DFT results

[r2SCAN with HSE06 band edges] wurtz-kesterite Ag2ZnSiS4, Li substitutional on Zn (LiZn): acceptor level (0/-1) above Ev = 0.17 eV, acceptor level (0/-1) below Ec = 2.78 eV